Simulation summary

Compound	Space group	Case	Method	Remark	Result	experiment
orthorhombic HfTi<sub>2</sub>C	Cmmm	-	PBEsol+DMFT	-	electronic specific heat coefficient 8.456 mJ/(mol K²)	-
orthorhombic SrCaRu<sub>2</sub>P<sub>2</sub>	Imma	-	PBEsol+DMFT	-	electronic specific heat coefficient 9.654 mJ/(mol K²)	-
orthorhombic CrRu<sub>3</sub>	Imm2	-	DFT (r2SCAN)	-	distance to the convex hull 39 meV atom⁻¹; crystal binding energy relative to isolated atoms 5.56 eV per atom; DOS at the Fermi level 0.80 per eV per atom; γ<sub>bare</sub> 7.52 mJ/(mol K²); mass density 11.03 g/cm3	-
amorphous Fe85B15	-	-	DFT (r2SCAN)	a learned potential made the glass	phonon contribution to the entropy at room temperature 3.15 k_B per atom; zero-point energy 45.7 meV atom⁻¹	-
zincblende cobalt mononitride (CoN)	-	at p = 6 GPa	PBEsol+DMFT	-	electronic specific heat coefficient 4.870 mJ/(mol K²)	-
rhombohedral YMoF<sub>6</sub>	R-3	-	harmonic phonons (r²SCAN+U, with PBEsol+U's Born charges)	-	ω<sub>upper</sub>/ω<sub>lower</sub> of the lowest-lying phonon gap (r2SCAN+U, 1 if none) 1.39; zero-point vibrational energy (ZPVE) calculated with r2SCAN+U 47.7 meV atom⁻¹; vibrational entropy at 298 K (r2SCAN+U) 219.2 J/(mol K); C<sub>V</sub> at 298 K (harmonic, r²SCAN+U) 170.4 J/(mol K)	-
monoclinic Gd<sub>3</sub>(BO<sub>3</sub>)<sub>2</sub>F<sub>3</sub>	C2/c	-	DFT (r2SCAN)	-	C<sub>v</sub>(50 K) 43 J/(mol K); C<sub>v</sub>(100 K) 115 J/(mol K); C<sub>v</sub>(200 K) 204 J/(mol K); C<sub>v</sub>(298 K) 249 J/(mol K); C<sub>v</sub>(600 K) 309 J/(mol K); C<sub>v</sub>(1000 K) 333 J/(mol K)	-
RuCoAl	Cmcm	-	PBEsol+DMFT	-	electronic specific heat coefficient 43.14 mJ/(mol K²)	-
rhombohedral VPd<sub>3</sub>	R-3m	-	PBEsol+DMFT	-	electronic specific heat coefficient 73.44 mJ/(mol K²)	-
hexagonal BaRh<sub>3</sub>Ge<sub>2</sub>	P6/mmm	-	PBEsol+DMFT	-	electronic specific heat coefficient 3.684 mJ/(mol K²)	-
Cr5Al8	R3m	-	DFT (r2SCAN)	-	distance to the convex hull 165 meV atom⁻¹; crystal binding energy relative to isolated atoms 3.60 eV per atom; DOS at the Fermi level 0.28 per eV per atom; γ<sub>bare</sub> 8.7 mJ/(mol K²); mass density 4.08 g/cm3	density 4.22 g/cm³ (γ, quenched from 1215 C, measured density)
tetragonal Mg<sub>2</sub>Co<sub>2</sub>Sn	P4/mbm	-	DFT (r2SCAN)	-	distance to the convex hull 228 meV atom⁻¹; crystal binding energy relative to isolated atoms 3.16 eV per atom; DOS at the Fermi level 0.71 per eV per atom; γ<sub>bare</sub> 8.30 mJ/(mol K²); mass density 5.57 g/cm3; E<sub>form</sub> (SOC) 0.071 eV per atom	-
orthorhombic HfIrGe	Pnma	-	r²SCAN, quasi-harmonic to first order, at constant pressure, with the electrons' part, if any	-	heat capacity at constant pressure at room temperature (r2SCAN) 73.8 J/(mol K)	-
SrRu2Ga3	P6/mmm	-	PBEsol+DMFT	-	electronic specific heat coefficient 11.856 mJ/(mol K²)	-
hexagonal YTi<sub>3</sub>	P6<sub>3</sub>/mmc	at the lattice parameters of YZr<sub>3</sub>	PBEsol+DMFT	-	electronic specific heat coefficient 22.820 mJ/(mol K²)	-
tetragonal Ti<sub>2</sub>TaPb	P4/mmm	-	PET-OMAD-S (machine-learned potential)	-	min. optical phonon freq. at Γ (imag. as negative) 95.54 cm^-1; isotropically averaged linear thermal expansion coefficient (TEC) at room temperature 11.32 ×10⁻⁶ K⁻¹; Grüneisen coefficient at a temperature of 300 K 1.748; molar heat capacity at constant pressure and 300 K 96.72 J/(mol K); entropy at 298.15 K 144.84 J/(mol K)	-